Computed values

Hf₃NbN₄ (I4/mmm, No. 139)
functional: optB88-vdW
density of electronic states g(E) within roughly 0.2 eV on either side of the Fermi level: 0.381 states/eV per atom

Sc₄NS (C2/m, No. 12)
functional: HSE06
density of electronic states g(E) within roughly 0.2 eV on either side of the Fermi level: 0.418 states/eV per atom

Y₂AsTe (R3̄m, No. 166)
functional: TM
remark: doubtful
density of electronic states g(E) within roughly 0.2 eV on either side of the Fermi level: 0.371 states/eV per atom
mean magnitude of the group velocity on the Fermi surface: 6.179 10⁵ m/s

Mg₂NiAg (P4/mmm, No. 123)
functional: PBEsol
density of electronic states g(E) within roughly 0.2 eV on either side of the Fermi level: 0.452 states/eV per atom
mean magnitude of the group velocity on the Fermi surface: 6.665 10⁵ m/s
modulus of rigidity (Hill average): 32.20 GPa
modulus of elasticity (Hill average): 85.52 GPa
c11: 114.4 GPa
c12: 61.94 GPa